DFT results

| compound | space group | method | remark | total spin moment per formula unit [μB] |
|---|---|---|---|---|
| FeMn$_3$Zn$_4$ | P4/mmm, No. 123 | PBE+rVV10L | another spin order may be lower | 10.50 |
| Bi26ThTe11Se8S3 | R3 | vdW-DF-cx | - | 0.00 |